Calculated properties

1. Ba3Fe3TaSi2O14 (P321): r2SCAN+U principal component of the electric field gradient at the barium site 6.40 ×10²¹ V/m², EFG asymmetry parameter η at the Ba site 0.91, magnitude of the Ba quadrupole coupling constant 36.5 MHz, highest nuclear quadrupole resonance frequency of barium 20.6 MHz, principal component of the electric field gradient at the iron site -6.81 ×10²¹ V/m², EFG asymmetry parameter η at the Fe site 0.06
2. triclinic Ag5Zn2Ga2 (P-1): r2SCAN meta-GGA principal component of the electric field gradient at the zinc site 1.21 ×10²¹ V/m², EFG asymmetry parameter η at the Zn site 0.35, magnitude of the Zn quadrupole coupling constant 3.56 MHz, highest nuclear quadrupole resonance frequency of zinc 1.04 MHz, principal component of the electric field gradient at the gallium site -2.84 ×10²¹ V/m², EFG asymmetry parameter η at the Ga site 0.29
3. La2PdPtSn4 (Amm2): r2SCAN meta-GGA principal component of the electric field gradient at the palladium site 0.97 ×10²¹ V/m², EFG asymmetry parameter η at the Pd site 0.40, magnitude of the Pd quadrupole coupling constant 15.5 MHz, highest nuclear quadrupole resonance frequency of palladium 4.50 MHz
4. tetragonal CaAg2V4O12 (P4/nbm): r2SCAN meta-GGA principal component of the electric field gradient at the silver site 3.64 ×10²¹ V/m², EFG asymmetry parameter η at the Ag site 0.16, principal component of the electric field gradient at the calcium site 1.33 ×10²¹ V/m², EFG asymmetry parameter η at the Ca site 0.00, magnitude of the Ca quadrupole coupling constant 1.31 MHz, highest nuclear quadrupole resonance frequency of calcium 0.281 MHz